Computed values

[r2SCAN+rVV10] Se2Y3 (space group P-3m1, trigonal): CIELAB lightness = 79, colour parameter a* = -5, colour coordinate b* = 31, CIELAB chroma = 31
[r2SCAN meta-GGA] ScCu4 (space group I4/m): CIELAB lightness = 81, colour parameter a* = 1, colour coordinate b* = 7, CIELAB chroma = 7
[r2SCAN meta-GGA] Ca2GePd6 (space group C2/m, monoclinic): CIELAB lightness = 79, colour parameter a* = 1, colour coordinate b* = 3, CIELAB chroma = 3
[r2SCAN meta-GGA] Ba2SnZn2 (space group Cmmm, orthorhombic): CIELAB lightness = 72, colour parameter a* = 0.00, colour coordinate b* = -3, CIELAB chroma = 3
[r2SCAN+rVV10] Hf3CBi2 (space group Immm): CIELAB lightness = 74, colour parameter a* = -2, colour coordinate b* = -2, CIELAB chroma = 3
[r2SCAN meta-GGA] AgSnIrS3 (space group Cmcm): CIELAB lightness = 69, colour parameter a* = -5, colour coordinate b* = 3, CIELAB chroma = 6
[r2SCAN meta-GGA] Ca2SnSbN (space group P4/mmm): CIELAB lightness = 77, colour parameter a* = -2, colour coordinate b* = 5, CIELAB chroma = 5
[r2SCAN meta-GGA] CuMg8Zn4 (space group I4/m, tetragonal): CIELAB lightness = 95, colour parameter a* = 0.00, colour coordinate b* = 1, CIELAB chroma = 1
[r2SCAN+rVV10] AuGe4Te5 (space group I4/mmm, tetragonal): CIELAB lightness = 91, colour parameter a* = 1, colour coordinate b* = 0.00, CIELAB chroma = 1
[r2SCAN meta-GGA] Sc2AuAl (space group P4/mmm): CIELAB lightness = 78, colour parameter a* = 2, colour coordinate b* = 6, CIELAB chroma = 7
[r2SCAN meta-GGA] RuInSn (space group P4/nmm): CIELAB lightness = 70, colour parameter a* = 3, colour coordinate b* = -4, CIELAB chroma = 5
[r2SCAN meta-GGA] SrRuPdAs2 (space group I-4m2): CIELAB lightness = 71, colour parameter a* = -3, colour coordinate b* = 7, CIELAB chroma = 8
[r2SCAN meta-GGA] BaPd2In3 (space group Cmcm): CIELAB lightness = 78, colour parameter a* = 0.00, colour coordinate b* = 4, CIELAB chroma = 4
[r2SCAN meta-GGA] Pt4AuZn5 (space group P4/mmm): CIELAB lightness = 81, colour parameter a* = 2, colour coordinate b* = 9, CIELAB chroma = 10
[r2SCAN meta-GGA] Ag8AuPt2 (space group C2/m, monoclinic): CIELAB lightness = 83, colour parameter a* = 1, colour coordinate b* = 7, CIELAB chroma = 7
[r2SCAN meta-GGA] CaPd12Sn3 (space group P4/mmm, tetragonal): CIELAB lightness = 84, colour parameter a* = -3, colour coordinate b* = 4, CIELAB chroma = 5
[r2SCAN meta-GGA] Au3CaY2 (space group P4/mmm, tetragonal): CIELAB lightness = 73, colour parameter a* = 11, colour coordinate b* = 20, CIELAB chroma = 23
[r2SCAN meta-GGA] HfCuIn2 (space group P4/mmm): CIELAB lightness = 78, colour parameter a* = -2, colour coordinate b* = 1, CIELAB chroma = 2
[r2SCAN meta-GGA] Co2InIr2Ti2Zn (space group P-4m2, tetragonal): CIELAB lightness = 78, colour parameter a* = -1, colour coordinate b* = -2, CIELAB chroma = 2
[r2SCAN meta-GGA] AlB2-type B2Yb: CIELAB lightness = 71, colour parameter a* = 1, colour coordinate b* = 1, CIELAB chroma = 1
[r2SCAN+rVV10] TlSe-type GaInSe2: CIELAB lightness = 68, colour parameter a* = 0.00, colour coordinate b* = -1, CIELAB chroma = 1
[r2SCAN meta-GGA] W5RuIr6 (space group Immm): CIELAB lightness = 82, colour parameter a* = 0.00, colour coordinate b* = 0.00, CIELAB chroma = 0.00
[r2SCAN meta-GGA] MgPt2Sc3 (space group Pmc21, orthorhombic): CIELAB lightness = 75, colour parameter a* = 2, colour coordinate b* = 9, CIELAB chroma = 9
[r2SCAN meta-GGA] MgY2Zn2 (space group P4/mbm, tetragonal): CIELAB lightness = 79, colour parameter a* = 2, colour coordinate b* = -6, CIELAB chroma = 6
[r2SCAN meta-GGA] LaMnRuSi2 (space group I-4m2): CIELAB lightness = 75, colour parameter a* = 2, colour coordinate b* = 3, CIELAB chroma = 4
[r2SCAN meta-GGA] AuRuSc2 (space group Fm-3m, cubic): CIELAB lightness = 71, colour parameter a* = 2, colour coordinate b* = 1, CIELAB chroma = 2
[r2SCAN meta-GGA] Cu4NiY (space group P-6m2, hexagonal): CIELAB lightness = 82, colour parameter a* = -3, colour coordinate b* = 2, CIELAB chroma = 3
[r2SCAN meta-GGA] Cu3Ir2La3 (space group Cmcm, orthorhombic): CIELAB lightness = 77, colour parameter a* = 0.00, colour coordinate b* = 0.00, CIELAB chroma = 0.00
[r2SCAN meta-GGA] C3LaScW2 (space group Cm, monoclinic): CIELAB lightness = 71, colour parameter a* = 5, colour coordinate b* = 1, CIELAB chroma = 5
[r2SCAN meta-GGA] Co3Sc2V (space group R-3m, rhombohedral): CIELAB lightness = 81, colour parameter a* = -2, colour coordinate b* = -3, CIELAB chroma = 3
[r2SCAN meta-GGA] CaIrSb (space group Pnma, orthorhombic): CIELAB lightness = 70, colour parameter a* = 9, colour coordinate b* = 5, CIELAB chroma = 10
[r2SCAN+rVV10] SeTeZr (space group P3m1, trigonal): CIELAB lightness = 70, colour parameter a* = 7, colour coordinate b* = 25, CIELAB chroma = 26